Calculated properties

DFT (r2SCAN) gives KLiTlF5 (space group No. 15) a m_e* of 0.94 m_e.
DFT (r2SCAN) predicts that La2Ir3AuSn4 (space group No. 115) has a Fermi-level DOS including spin-orbit effects of 0.58 per eV per atom.
rVV10 gives SnTeH2 (space group No. 166) a formation energy per atom of 0.40 eV per atom.
r²SCAN+rVV10 with dielectric-dependent hybrid r²SCAN band edges gives P-4m2 InGaAs2(112) [zincblende (110)] on P-4m2 AlInP2(100) [zincblende (110)], fit 3 (remark: not checked against measurements) a VBM of InGaAs2 relative to AlInP2 of 0.81 eV and a CBM of InGaAs2 relative to AlInP2 of -0.97 eV.
HSE06 + spin-orbit coupling gives negative charge carriers (e⁻) in ordered HgSe0.75S0.25 (space group No. 31) a highest power factor normalised by the relaxation time at room temperature of 0.55 ×10¹⁰ W/(m K² s), a highest power factor normalised by the relaxation time at 600 K of 1.8 ×10¹⁰ W/(m K² s) and a highest power factor normalised by the relaxation time at 900 K of 3.6 ×10¹⁰ W/(m K² s).
DFT (r2SCAN) predicts that BaAgW2O8 (space group P-1) has an electric field gradient V_zz at Ag of -3.39 ×10²¹ V/m², an asymmetry parameter of the electric field gradient at Ag of 0.53, an electric field gradient V_zz at Ba of -13.3 ×10²¹ V/m², an asymmetry parameter of the electric field gradient at Ba of 0.80, an absolute value of eQV_zz/h at the barium nucleus of 76.2 MHz and a max. NQR freq. (Ba) of 42.0 MHz.
r²SCAN+rVV10 predicts that CrZrTe4 (space group No. 10) has an exfoliation energy (E_exf) of 21.1 meV/Å², a per-atom exfoliation energy of 92 meV/atom, a N(E_F) of the monolayer of 0.31 per eV per atom, a monolayer WF of 5.40 eV and a net magnetic moment of the monolayer of 2.67 μB per formula unit.
BEEF-vdW gives CoGaGe (space group No. 62) (-0.75% biaxial strain in the (001) plane) a volume per atom of 15.2 Å^3/atom.
r²SCAN+rVV10 gives Rb2HgSe2 (space group No. 72) a mass density of 5.05 g/cm3, an energy above the lowest-energy combination of other phases of 8 meV/atom and a crystal binding energy relative to isolated atoms of 2.56 eV per atom.
DFT (PBEsol) predicts that Na2Pd3O4 (space group No. 71) (+2% uniaxial strain along [001]) has a volume per atom of 12.3 Å^3/atom.
r²SCAN+rVV10 with HSE06 band edges gives an oxygen dopant on a chlorine site in double perovskite Cs2NaErCl6 a 0–0 transition energy for electron capture starting from charge state 0 of 4.34 eV, a Franck–Condon shift for electron capture at charge 0 of 1.47 eV, an average phonon energy for electron capture in charge state 0 of 32 meV, a S (Huang–Rhys, lower bound) for e⁻ capture at q = 0 of 45.8, a classical electron capture barrier for charge state 0 of 1.39 eV and a peak photon energy emitted if electron capture by the 0 charge state is radiative of 2.86 eV.
r²SCAN+rVV10 gives LiTlGe2Cl6 (space group No. 15) a Cl 3p orbital occupancy per atom of 5.4 and a Cl 3p-band center vs. VBM (occupied states) of -2.52 eV.
r²SCAN+rVV10 predicts that InZrTe2 (space group No. 164) has an absolute value of eQV_zz/h at the zirconium nucleus of 14.3 MHz, a max. NQR freq. (Zr) of 4.28 MHz, an electric field gradient V_zz at Te of 8.33 ×10²¹ V/m² and an asymmetry parameter of the electric field gradient at Te of 0.00.
DFT (r2SCAN) predicts that Zr8O3N2 (space group No. 12) has a B_0 of 183 GPa.
DFT (r2SCAN) predicts that YSc2 (space group No. 12) has a ⟨V_Bader⟩(Y) of 30.3 Å³ and a ⟨V_Bader⟩(Sc) of 25.8 Å³.
DFT (r2SCAN) predicts that Cu2Te (space group C2/m) has a volume per atom of 19.7 Å^3/atom.
DFT (r2SCAN) gives LaPd6Al (space group P4/mmm) an imaginary part of the interband dielectric function at 3 eV of 16 and an imaginary part of the interband dielectric function at 5 eV of 7.7.
r²SCAN+U gives Cs3CeAc2O6 (space group No. 12) a density of states effective mass for electrons of 0.89 m_e, a CB effective density of states at room temperature of 2.1e+19 cm^-3, a separation between the lowest conduction band and the next one of the same spin of 0.92 eV, an E_CBM(opposite spin) − E_CBM of 0.02 eV, a valence-band density-of-states effective mass of 18 m_e and an effective density of states in the valence band at room temperature of 1.9e+21 cm^-3.
DFT (r2SCAN) gives MnAu6Ga (space group No. 12) an electric field gradient V_zz at Mn of -1.63 ×10²¹ V/m², an asymmetry parameter of the electric field gradient at Mn of 0.31, an absolute value of eQV_zz/h at the manganese nucleus of 13.0 MHz, a max. NQR freq. (Mn) of 3.84 MHz, an electric field gradient V_zz at Ga of -7.30 ×10²¹ V/m² and an asymmetry parameter of the electric field gradient at Ga of 0.76.
hybrid DFT (HSE06) gives Li4V(BO3)2 (space group Pnnm) a highest V on-site moment magnitude within atom-centered spheres of 2.34 μB.
r²SCAN+rVV10 gives AgCdInSe3 (space group No. 8) (at 300 K) a wavenumber below which vibrational modes carry 50% of the heat current of 32 cm^-1 and a wavenumber below which vibrational modes carry 90% of the heat current of 97 cm^-1.
DFT (r2SCAN) gives SnGeSiO6 (space group No. 149) (remark: signs depend on the cell's orientation) an e14 of 0.09 C/m2 and an e22 of 0.13 C/m2.
r²SCAN+rVV10 predicts that Rb2Sn2BiAs (space group No. 156) has a m_n* parallel to the (001) plane of 0.27 m_e and an electron mass parallel to the c-axis of 1.2 m_e.
DFT (r2SCAN) gives MgTiIr2 (space group No. 225) (at 300 K) a phonon frequency below which 50% of the heat is carried for a grain size of 100 nm of 96 cm^-1 and a phonon frequency below which 90% of the heat is carried for a grain size of 100 nm of 145 cm^-1.